When GaNiPr (space group Pnma) is calculated with DFT-r2SCAN, the superconducting transition temperature for μ* = 0.10 without 4f moments is 2.2 K and the superconducting transition temperature for μ* = 0.16 without 4f moments is 0.83 K.